Calculated properties

At the r2SCAN level, rhombohedral Ca2Cu15Al2 (space group R-3m) shows a unit cell volume (hexagonal axes) of 790.0 Å³ and a number of atoms in the cell of 57.
At the PBE level, tetragonal ZrVGe (space group P4/nmm) shows a unit cell volume (Z = 2) of 102.1 Å³.
At the r2SCAN+rVV10 level, monoclinic Rb4Bi5Se10 (space group C2/m) shows a unit cell volume (Z = 2) of 1243 Å³.
At the GFN1-xTB (tight binding) level, rocksalt indium nitride (space group Fm-3m) shows a unit cell volume (Z = 4) of 114.7 Å³.
At the PBEsol level, orthorhombic HfVRe (space group Imma) shows a unit cell volume (12 atoms) of 195.3 Å³.
At the r2SCAN level, monoclinic dilead molybdate (space group C2/m) shows a unit cell volume of 550.7 Å³, a number of atoms in the cell of 32 and a volume per atom of 17.21 Å³.
According to r2SCAN, tetragonal Y5Rh15B4 (space group P4/mmm) has a unit cell volume (Z = 1) of 355.4 Å³.
According to rVV10, C26H28N4O2 (space group P21/c) has a unit cell volume (120 atoms) of 1064 Å³.